SrBiMn2O6 in I4mm | r2SCAN meta-GGA | unit cell volume 232.2 Å³ | number of formula units Z 2
orthorhombic PtScY in Pnma, orthorhombic | DFT (PBE) | volume of the conventional unit cell (12 atoms) 272.6 Å³ | volume per atom 22.72 Å³
cubic CaCuH$_3$ in Pm$\bar{3}$m, cubic | SevenNet-l3i5 (machine-learned potential) | cell volume V (5 atoms) 46.47 Å³
trigonal Cd$_5$Te$_6$Zn in P3m1, trigonal | bond-order (force field) | unit cell volume (12 atoms) 395.0 Å³
orthorhombic CrSi$_4$W in Cmmm, orthorhombic | PET-OMat-S (machine-learned potential) | volume of the conventional unit cell (12 atoms) 155.1 Å³
rhombohedral Ca$_3$O$_6$Se in R$\bar{3}$, rhombohedral | PBE0 | conventional cell volume (hexagonal axes) 364.0 Å³ | number of formula units Z 3
cubic N$_6$WZr$_3$ in Ia$\bar{3}$, cubic | r2SCAN+rVV10 | unit cell volume (80 atoms) 992.8 Å³
hexagonal Mn$_3$N in P6$_3$22, hexagonal | r2SCAN meta-GGA | unit cell volume 95.04 Å³ | number of atoms in the cell 8
CaY2PtO6 in P21/c | r2SCAN meta-GGA | unit cell volume 253.2 Å³ | number of formula units Z 2
tetragonal barium manganese arsenide in I4/mmm, tetragonal | optB88-vdW | volume of the conventional unit cell (10 atoms) 221.6 Å³
tetragonal MnNi$_3$Pt in I4mm, tetragonal | r2SCAN meta-GGA (remark: not the ground state; doubtful) | unit cell volume 123.6 Å³ | number of atoms in the cell 10 | volume per atom 12.36 Å³
HfP2 in P4/nmm | r2SCAN meta-GGA | unit-cell volume (Z = 2) 98.64 Å³
WRe2S2Se2Te2 in P3m1 | rVV10 | unit cell volume 395.1 Å³ | number of atoms in the cell 18
Y2O2ClBr in P4mm | r2SCAN meta-GGA | volume of the conventional unit cell (6 atoms) 116.5 Å³
tetragonal GeRb$_2$Se$_4$Zn in I$\bar{4}$2m, tetragonal | HSE06 hybrid DFT | unit cell volume 465.3 Å³ | number of atoms in the cell 16 | volume per atom 29.08 Å³
monoclinic ordered Al$_{1.75}$Ga$_{0.25}$NP in Pm, monoclinic | DFT (PBEsol) | unit cell volume 238.8 Å³ | number of atoms in the cell 16
monoclinic HfSi$_4$Ti$_3$ in Pm, monoclinic | DFT (PBE) | conventional cell volume 124.2 Å³ | number of formula units Z 1
tetragonal HfO$_8$Zr$_3$ in I$\bar{4}$2m, tetragonal | PET-MAD-S 1.6 (machine-learned potential) | cell volume V 270.2 Å³ | number of formula units Z 2
half-Heusler ScAuSn in F-43m | RPBE | unit cell volume (12 atoms) 282.6 Å³
tetragonal Br$_4$RaRb$_2$ in I$\bar{4}$2d, tetragonal | r2SCAN+rVV10 | unit cell volume 1014 Å³ | number of atoms in the cell 28
trigonal caesium bismuth bromide in P$\bar{3}$m1, trigonal | revPBE+D3 | conventional cell volume 555.7 Å³ | number of formula units Z 1
tetragonal AlTiZr$_2$ in P4/mmm, tetragonal | OFR2 | conventional cell volume 78.18 Å³ | number of atoms in the cell 4
chalcopyrite magnesium silicon arsenide | HSE06 hybrid DFT | unit cell volume 373.2 Å³ | number of formula units Z 4
trigonal Bi$_6$FeGe$_4$Te$_{18}$Tl in P$\bar{3}$m1, trigonal | r2SCAN+rVV10 | volume of the unit cell (Z = 1) 1062 Å³ | volume per atom 35.40 Å³
monoclinic Au$_5$Rh$_3$Ta$_4$ in Cm, monoclinic | DFT (PBEsol) | volume of the conventional unit cell (24 atoms) 386.9 Å³
trigonal CaPb$_2$Te$_3$ in P$\bar{3}$m1, trigonal | SCAN+rVV10 | conventional cell volume 201.4 Å³ | number of formula units Z 1
cubic AsBeNa in F$\bar{4}$3m, cubic | AM05 | unit cell volume 193.6 Å³ | number of atoms in the cell 12 | volume per atom 16.13 Å³
tetragonal GaHf$_2$Ti in P4/mmm, tetragonal | DFT (PBEsol) | unit-cell volume (4 atoms) 72.28 Å³ | volume per atom 18.07 Å³
cubic ScSi$_3$ in Pm$\bar{3}$m, cubic | DFT-LDA | cell volume (Z = 1) 59.19 Å³
tetragonal CaFe$_2$Si$_2$ in I4/mmm, tetragonal | SCAN+rVV10 | volume of the unit cell (Z = 2) 152.8 Å³ | volume per atom 15.28 Å³
cubic CuV$_7$ in Im$\bar{3}$m, cubic | r2SCAN meta-GGA | conventional cell volume (16 atoms) 207.6 Å³
monoclinic BrILa in P2$_1$/m, monoclinic | HSE06+D3(BJ) | volume of the unit cell (Z = 2) 205.6 Å³ | volume per atom 34.26 Å³